{"formula": "Nd4V5Si4O22", "sg": "P-1, no. 2", "xc": "HSE06 hybrid DFT", "remark": "4f levels left out", "calculated bandgap energy [eV]": 1.28}
{"formula": "calcium hafnate (CaHfO3)", "sg": "R-3, no. 148", "xc": "MACE-MPA-0 (machine-learned potential)", "atomic volume [Å^3/atom]": 13.8}